Calculated properties

Calculations on Mn1 O6 Ra2 Zr1 (Fm-3m) with r2SCAN+U yield an energy separation to the next valence band of the same spin of 0.00 eV.

Calculations on In1 O3 Sc1 (Pnma) with r2SCAN meta-GGA (remark: has imaginary modes; without LO-TO splitting) yield a highest-frequency Γ mode without LO–TO splitting of 663 cm-1.

Calculations on Ce2SF4 (R-3m) with r2SCAN+U yield an electron DOS mass mde of 23 m0, a CB effective density of states at 300 K of 2.7e+21 cm⁻³, a CB1–CB2 separation within the CBM spin channel of 0.01 eV, an exchange splitting between the conduction band minima of the two spin channels of 0.73 eV, a mh* (DOS) of 33 m0 and an effective valence band density of states (300 K) of 4.7e+21 cm⁻³.

With r2SCAN+rVV10, we obtain for Bi1 Ni2 S1 (Pmma) a Vzz at the Bi nucleus of -70.0 ×10²¹ V/m², an EFG asymmetry (Bi) of 0.08, a size of the Bi NMR quadrupolar coupling CQ of 715 MHz, a highest-frequency Bi NQR line of 119 MHz, a Vzz at the S nucleus of 2.31 ×10²¹ V/m² and an EFG asymmetry (S) of 0.82.

Calculations on Al1 Bi1 O3 (Pmc21) with r2SCAN meta-GGA yield a C11 of 284 GPa, a C12 of 107 GPa, a C13 of 79.5 GPa, a C22 of 175 GPa, a C23 of -20.6 GPa and a C33 of 153 GPa.

Calculations on C4 Ge2 Pb1 Si3 Sn2 (P1) with PET-OMat-S (machine-learned potential) (remark: doubtful: the cell and its end members may not have kept one structure) yield a formation energy referenced to the Cm phases of Sn3Si3C4Ge2 and Pb3Si3C4Ge2 of 36.28 meV atom⁻¹.

Calculations on La2Mn2Si2N (C2/m) with r2SCAN meta-GGA yield an avg. Bader charge (La) of 1.52 e, an avg. Bader charge (Mn) of 0.56 e, an avg. Bader charge (Si) of -1.24 e and an avg. Bader charge (N) of -1.68 e.

Calculations on a randomly mixed alloy of Cu2GeSe1.467S1.533 (Imm2) with r2SCAN meta-GGA yield a ΔE_mix of 7.6 meV atom⁻¹, a regular-solution interaction parameter of 0.061 eV per shared site, a calculated density of 5.09 g cm⁻³ and a relative volume deviation from Vegard's law of -0.1 %.

With r2SCAN meta-GGA, we obtain for NiB (Cmcm) a transverse acoustic velocity vT in polycrystalline form of 4.084 km/s and a Debye temperature from elastic constants of 682.5 K.

Calculations on TiIr3(110) on CdF2(110) with r2SCAN+rVV10 (remark: this method failed a lab check: work of separation) yield an ideal work of separation (W_sep) of 2.08 J/m².

With r2SCAN meta-GGA, we obtain for Pd1 Pt1 Ta10 (C2/m) a formation energy from the elements of -0.16 eV/atom.

Calculations on Ba2 Cr1 Hf1 O6 (I4/mmm) with r2SCAN+U yield a formation energy from the elements of -3.15 eV/atom.

With r2SCAN+rVV10, we obtain for Br1 Hf1 K2 Te2 (P-3m1) a bulk modulus of 31 GPa.

Calculations on CB electrons in F8 La1 Sb1 (P21/m) with r2SCAN with spin–orbit coupling yield a S (600 K, doping 1e+18 cm⁻³) of -589 μV K⁻¹, a S (600 K, doping 1e+19 cm⁻³) of -391 μV K⁻¹, a S (600 K, doping 1e+20 cm⁻³) of -202 μV K⁻¹ and a S (600 K, doping 1e+21 cm⁻³) of -59 μV K⁻¹.

Calculations on N2 O1 Sc1 Ta1 (Fmm2) with HSE06 hybrid DFT yield a computed band-gap energy of 2.55 eV.

With GGA-PBEsol, we obtain for Ag1 Cu1 Ga4 Ni1 Pt1 (Pmm2) a D(E) averaged from about 0.2 eV below to about 0.2 eV above EF of 0.351 states/eV per atom.

With HSE06 hybrid DFT, we obtain for N_{i} in non-crystalline In0.4O0.6 (site-averaged) (remark: this method missed its lab check; a learned potential made the glass) a vertical level position in the gap measured from EV, charge change 0 to +1 of 0.89 eV, an EC − Et, vertical transition 0 → +1 of 1.21 eV, a vertical level position in the gap measured from EV, charge change -1 to 0 of 0.94 eV, an EC − Et, vertical transition -1 → 0 of 1.17 eV, a vertical level position in the gap measured from EV, charge change -3 to -2 of 1.21 eV and an EC − Et, vertical transition -3 → -2 of 0.90 eV.

Calculations on Fe1 Ir3 (Pm-3m) with r2SCAN meta-GGA yield a volume-normalized absorption cross section of a small nanosphere in water (400–700 nm) of 7.2 μm²/μm³ and a volume-normalized absorption cross section of a small nanosphere in water (700–1350 nm) of 2.1 μm²/μm³.

With r2SCAN with HSE06 band edges, we obtain for N_{O} in Na2 O9 P2 U1 (Pna21) (crystallographic site 4a located at 0.04, 0.53, 0.78) a 0–0 transition energy for electron capture starting from charge state 0 of 2.22 eV, a relaxation energy for electron capture in charge state 0 of 1.28 eV, a mean phonon energy ħω for electron capture at q = 0 of 75 meV, a lower limit of the Huang-Rhys parameter for electron capture at q = 0 of 17.1, a classical electron capture barrier ΔEb (initial charge 0) of 0.17 eV and an emission peak energy for radiative electron capture in charge state 0 of 0.94 eV.

With r2SCAN+rVV10, we obtain for C11H8N4 (P21/m) an E_above_hull of 311 meV atom⁻¹, a cohesive energy Ec of 5.20 eV/atom and a calculated density of 1.48 g cm⁻³.

Calculations on Ru5 Y1 Zr4 (P4/mmm) with r2SCAN meta-GGA yield an Y 4d PDOS at EF (states/eV/Y atom) of 0.22, a Zr 4d PDOS at EF (states/eV/Zr atom) of 0.18 and a Ru 4d PDOS at EF (states/eV/Ru atom) of 0.20.

Calculations on Cu1 F6 Li1 (C2/c) with r2SCAN meta-GGA yield a volume of 11.9 Å3/atom.

With r2SCAN+rVV10, we obtain for C22H30FeO4 (P-1) a C24 of 1.6 GPa, a C25 of 0.0 GPa, a C26 of -4.3 GPa, a C34 of 3.3 GPa, a C35 of -2.6 GPa and a C36 of -0.1 GPa.

With r2SCAN meta-GGA, we obtain for Cr1 Fe1 Ir1 Pt1 (Pmm2) (1/1 superlattice) (remark: not the ground state) a formation energy from the elements of -0.14 eV/atom.

With HSE06 hybrid DFT, we obtain for Ga1 Mg2 Zr1 (I4/mmm) (lattice fixed to that of ZrIn2Ga) a lowest optical-branch frequency at the BZ center (negative for an imaginary mode) of 117.1 cm-1.

Measurements on SnO2 (P42/mnm) find a thermal conductivity of 0.302 W/(cm K) (ceramic, 310.5 K, 98 wt% SnO2, bulk density 6.56 g/cm3), a thermal conductivity of 55 W/(m K) (rutile, in the basal plane) and a thermal conductivity of 51.4 W/(m K) (tetragonal, single crystal, along c, 298 K, laser flash). With r2SCAN meta-GGA, we obtain for rutile SnO2 (P42/mnm) a lowest optical-branch frequency at the BZ center (negative for an imaginary mode) of 119.1 cm-1, an isotropic average of the lattice thermal conductivity tensor at 300 K of 44.68 W m⁻¹ K⁻¹, a lattice thermal conductivity κ⊥ (normal to c) at 300 K of 37.71 W m⁻¹ K⁻¹, a κL along the c axis at 300 K of 58.61 W m⁻¹ K⁻¹ and an isotopically pure lattice thermal conductivity κ_pure at 300 K, averaged over x, y and z of 47.26 W m⁻¹ K⁻¹.

With r2SCAN meta-GGA, we obtain for Ag4 Sc3 Y1 (P4/mmm) a CIELAB lightness of 68, an a* of 6, a CIE 1976 b* coordinate of 4 and a chroma C* of 7.

With r2SCAN+rVV10, we obtain for Cd2 Cl9 K3 Sr1 (P-3m1) an E_above_hull of 89 meV atom⁻¹, a cohesive energy Ec of 3.30 eV/atom and a calculated density of 2.76 g cm⁻³.

With r2SCAN meta-GGA, we obtain for Ir1 O12 Sc6 (R-3) a volume of 11.3 Å3/atom.

With r2SCAN meta-GGA, we obtain for Cu1 In3 Ti12 (P4/mmm) a net magnetization of 0.16 Bohr magnetons per atom.

With r2SCAN+rVV10 shifted to the HSE06 gap, we obtain for S3 Te1 Tl1 (C2/m) a RI (long-wavelength limit) of 3.45, a high-frequency dielectric constant ε∞ of 11.9, a refractive index n (λ = 589 nm) of 4.50, a Δn (long-wavelength limit) of 0.550, a Δn(589 nm) of 1.453 and an optical absorption edge at 1 μm⁻¹ (direct transitions only) of 1.47 eV.

With r2SCAN meta-GGA, we obtain for NiCu6 (R-3m) a calculated density of 9.204 g cm⁻³, a mean nearest-neighbour (NN) spacing of 2.438 Å, a unit cell dimension a of 4.003 Å, a lattice parameter c of 17.16 Å and a mean radius of the first coordination shell around the copper site of 2.579 Å.